Computed values

Task: estimate the r2SCAN result for Sr$_{2}$AgGaN (space group P2$_{1}$/m, no. 11).
Answer: Sr 4d contribution to N(E$_{F}$) in states per eV per Sr atom 0.45, Ag 4d contribution to N(E$_{F}$) in states per eV per Ag atom 0.032, Ga 4s contribution to N(E$_{F}$) in states per eV per Ga atom 0.078, Ga 4p contribution to N(E$_{F}$) in states per eV per Ga atom 0.47 and N 2p contribution to N(E$_{F}$) in states per eV per N atom 0.22

Q: What does r2SCAN give for NiAs-type TiS?
A: The Ti 3d contribution to N(E$_{F}$) in states per eV per Ti atom is 1.29 and the S 3p contribution to N(E$_{F}$) in states per eV per S atom is 0.050.